First-principles data

- HfZrTi2Ge4Si4 (space group C222): CHGNet 0.3.0 (machine-learned potential) cell volume V (24 atoms) 397.4 Å³, volume per atom 16.56 Å³
- Cd2SeS (space group Cm): Stillinger-Weber (force field) volume of the conventional unit cell 419.7 Å³, number of formula units Z 4
- MgZn2Se2S (space group Cm): PBEsol conventional cell volume 269.8 Å³, number of formula units Z 2
- TiNbMo2 (space group C2/m): PET-OMat-S (machine-learned potential) unit-cell volume (Z = 2) 131.7 Å³, volume per atom 16.46 Å³
- Hf2Zr2N3 (space group I4/mmm): r2SCAN volume of the unit cell 189.8 Å³, number of formula units Z 2
- ZrTaTi2Ge2 (space group P4mm): HSE06 unit-cell volume 101.8 Å³, number of atoms in the cell 6, volume per atom 16.96 Å³
- Ti3Ni3Si2B (space group P-62m): PBE cell volume V (9 atoms) 111.1 Å³
- hcp ruthenium metal (space group P6_3/mmc): PET-OMat-S (machine-learned potential) volume of the unit cell (2 atoms) 27.54 Å³